With RPBE, we obtain for the (111) facet of cubic SnPd6Y in Fm-3m (remark: relaxed again to a volume 11% larger than its try's) an adsorption energy of atomic oxygen at the GGA-RPBE level of 0.36 eV, an adsorption energy of CO calculated with the RPBE functional of -1.40 eV and a DFT-RPBE adsorption energy of atomic oxygen minus that of CO of 1.77 eV.

Calculations on the (010) facet of orthorhombic Pd5Mg2Te in Pbam with RPBE yield an adsorption energy of atomic oxygen at the GGA-RPBE level of 0.856 eV, an adsorption energy of OOH calculated with the RPBE functional of 3.12 eV and a DFT-RPBE adsorption energy of atomic oxygen minus that of OOH of -2.26 eV.

With RPBE, we obtain for the (010) surface of YPd5Ag4 in Cmmm (slab: large) an adsorption energy of atomic oxygen at the GGA-RPBE level of 2.17 eV.

With RPBE, we obtain for the (100) surface of CaDy3Mn4Si4 in P4mm (slab: large) an adsorption energy of atomic oxygen at the GGA-RPBE level of -2.83 eV.